Compound; Space group; Theory; Result
YNi3Si2; Cmmm; PET-OMat-S (machine-learned potential); cell volume V (Z = 2) 166.0 Å³
Li6AsBi; P-6m2; LDA; "unit cell volume (Z = 1) 140.4 Å³; volume per atom 17.55 Å³"
RuWNb2O8; Cmmm, no. 65; PBEsol; "conventional cell volume 268.5 Å³; number of atoms in the cell 24; volume per atom 11.19 Å³"
Ta5SeS; I4mm; r²SCAN; "cell volume V (Z = 2) 257.3 Å³; volume per atom 18.38 Å³"